Calculations on Ga2Pd5Sr (space group Immm, #71) with DFT-PBEsol yield a unit-cell volume (16 atoms) of 278.9 Å³ and a volume per atom of 17.43 Å³.
With DFT-r2SCAN, we obtain for PtAgWV (space group Pmmm, #47) a unit-cell volume (Z = 1) of 60.27 Å³.